## indium gallium phosphide (InGa2P3) (space group P63mc)
PBEsol results
conventional cell volume (Z = 2): 261.7 Å³

## Zn4S2SeTe (space group P3m1)
PBE results
conventional cell volume: 186.1 Å³
number of atoms in the cell: 8

## tantalum vanadium antimonide (Ta2VSb) (space group Ama2)
r2SCAN results
cell volume V: 275.7 Å³
number of formula units Z: 4
volume per atom: 17.23 Å³

## bismuth telluride (Bi2Te3) (space group R-3m)
PBEsol results
cell volume V (hexagonal axes): 504.8 Å³
number of formula units Z: 3